Computed values

## rhombohedral Tl<sub>2</sub>O(0001) surface [R-3m]
band alignment in G0W0 (on r2SCAN's bands) results
G0W0 ionization potential of the most stable surface: 5.19 eV
surface electron affinity from one-shot GW: 4.22 eV